Task: estimate the DFT-r2SCAN result for α-quartz-type GaAsO4 (P3121).
Answer: dominant Raman mode frequency 422 1/cm, percentage of the total Raman spectral area in the strongest line 52, scattering efficiency of the most intense Raman band 220 ×10⁻⁹ per cm per sr, Raman scattering efficiency integrated over the whole spectrum 410 ×10⁻⁹ per cm per sr and average electronic contribution to the dielectric constant 2.91

Q: What does r²SCAN+rVV10 and r²SCAN give for AuBiS2 (R-3m, no. 166)?
A: The dominant Raman mode frequency is 398 1/cm, the percentage of the total Raman spectral area in the strongest line is 99, the scattering efficiency of the most intense Raman band is 5700 ×10⁻⁹ per cm per sr, the Raman scattering efficiency integrated over the whole spectrum is 5800 ×10⁻⁹ per cm per sr and the average electronic contribution to the dielectric constant is 8.83.

Q: What does DFT-r2SCAN give for Ti2MgCaO6 (R3, no. 146)?
A: The dominant Raman mode frequency is 342 1/cm, the percentage of the total Raman spectral area in the strongest line is 14, the scattering efficiency of the most intense Raman band is 110 ×10⁻⁹ per cm per sr, the Raman scattering efficiency integrated over the whole spectrum is 830 ×10⁻⁹ per cm per sr and the average electronic contribution to the dielectric constant is 4.42.

Task: estimate the r²SCAN+rVV10 and r²SCAN result for ZnIn2SeS3 (P1).
Answer: dominant Raman mode frequency 182 1/cm, percentage of the total Raman spectral area in the strongest line 33, scattering efficiency of the most intense Raman band 1500 ×10⁻⁹ per cm per sr, Raman scattering efficiency integrated over the whole spectrum 4500 ×10⁻⁹ per cm per sr and average electronic contribution to the dielectric constant 5.92

Q: What does DFT-r2SCAN give for BaSiO3 (C2/c)?
A: The dominant Raman mode frequency is 961 1/cm, the percentage of the total Raman spectral area in the strongest line is 21, the scattering efficiency of the most intense Raman band is 30 ×10⁻⁹ per cm per sr, the Raman scattering efficiency integrated over the whole spectrum is 140 ×10⁻⁹ per cm per sr and the average electronic contribution to the dielectric constant is 2.70.

Task: estimate the DFT-r2SCAN result for Sr5V3O12Cl (P63/m).
Answer: dominant Raman mode frequency 874 1/cm, percentage of the total Raman spectral area in the strongest line 26, scattering efficiency of the most intense Raman band 130 ×10⁻⁹ per cm per sr, Raman scattering efficiency integrated over the whole spectrum 520 ×10⁻⁹ per cm per sr and average electronic contribution to the dielectric constant 3.33

Q: What does DFT-r2SCAN give for TaGaPtO6 (P4_2nm, no. 102)?
A: The dominant Raman mode frequency is 630 1/cm, the percentage of the total Raman spectral area in the strongest line is 22, the scattering efficiency of the most intense Raman band is 590 ×10⁻⁹ per cm per sr, the Raman scattering efficiency integrated over the whole spectrum is 2800 ×10⁻⁹ per cm per sr and the average electronic contribution to the dielectric constant is 6.05.

Task: estimate the DFT-r2SCAN result for Mo3La2O12 (P-42_1m, no. 113).
Answer: dominant Raman mode frequency 963 1/cm, percentage of the total Raman spectral area in the strongest line 19, scattering efficiency of the most intense Raman band 170 ×10⁻⁹ per cm per sr, Raman scattering efficiency integrated over the whole spectrum 880 ×10⁻⁹ per cm per sr and average electronic contribution to the dielectric constant 3.17

Task: estimate the DFT-r2SCAN result for AlScMgO4 (R3m, no. 160).
Answer: dominant Raman mode frequency 426 1/cm, percentage of the total Raman spectral area in the strongest line 52, scattering efficiency of the most intense Raman band 36 ×10⁻⁹ per cm per sr, Raman scattering efficiency integrated over the whole spectrum 69 ×10⁻⁹ per cm per sr and average electronic contribution to the dielectric constant 3.41

Q: What does r²SCAN+rVV10 and r²SCAN give for ZnSr2SbP (Cmc2_1, no. 36)?
A: The dominant Raman mode frequency is 171 1/cm, the percentage of the total Raman spectral area in the strongest line is 14, the scattering efficiency of the most intense Raman band is 510 ×10⁻⁹ per cm per sr, the Raman scattering efficiency integrated over the whole spectrum is 3600 ×10⁻⁹ per cm per sr and the average electronic contribution to the dielectric constant is 8.68.

Task: estimate the DFT-r2SCAN result for Sr2MgMoO6 (I4/m).
Answer: dominant Raman mode frequency 823 1/cm, percentage of the total Raman spectral area in the strongest line 61, scattering efficiency of the most intense Raman band 720 ×10⁻⁹ per cm per sr, Raman scattering efficiency integrated over the whole spectrum 1200 ×10⁻⁹ per cm per sr and average electronic contribution to the dielectric constant 4.41

Q: What does DFT-r2SCAN give for Cs2LiPO4 (Cmc21)?
A: The dominant Raman mode frequency is 917 1/cm, the percentage of the total Raman spectral area in the strongest line is 34, the scattering efficiency of the most intense Raman band is 31 ×10⁻⁹ per cm per sr, the Raman scattering efficiency integrated over the whole spectrum is 91 ×10⁻⁹ per cm per sr and the average electronic contribution to the dielectric constant is 2.65.

Task: estimate the r²SCAN+rVV10 and r²SCAN result for BiSbSe3 (Pnma, no. 62).
Answer: dominant Raman mode frequency 162 1/cm, percentage of the total Raman spectral area in the strongest line 28, scattering efficiency of the most intense Raman band 39000 ×10⁻⁹ per cm per sr, Raman scattering efficiency integrated over the whole spectrum 140000 ×10⁻⁹ per cm per sr and average electronic contribution to the dielectric constant 13.74

Task: estimate the r²SCAN+rVV10 and r²SCAN result for BiMg2CaP (P3m1, no. 156).
Answer: dominant Raman mode frequency 239 1/cm, percentage of the total Raman spectral area in the strongest line 41, scattering efficiency of the most intense Raman band 2000 ×10⁻⁹ per cm per sr, Raman scattering efficiency integrated over the whole spectrum 5000 ×10⁻⁹ per cm per sr and average electronic contribution to the dielectric constant 8.89

Q: What does r²SCAN+rVV10 and r²SCAN give for C24H20BRb (I-42m)?
A: The dominant Raman mode frequency is 117 1/cm, the percentage of the total Raman spectral area in the strongest line is 12, the scattering efficiency of the most intense Raman band is 130 ×10⁻⁹ per cm per sr, the Raman scattering efficiency integrated over the whole spectrum is 1100 ×10⁻⁹ per cm per sr and the average electronic contribution to the dielectric constant is 2.73.

Q: What does r²SCAN+rVV10 and r²SCAN give for MoSeS (P-6m2, no. 187)?
A: The dominant Raman mode frequency is 247 1/cm, the percentage of the total Raman spectral area in the strongest line is 43, the scattering efficiency of the most intense Raman band is 2600 ×10⁻⁹ per cm per sr, the Raman scattering efficiency integrated over the whole spectrum is 6100 ×10⁻⁹ per cm per sr and the average electronic contribution to the dielectric constant is 12.49.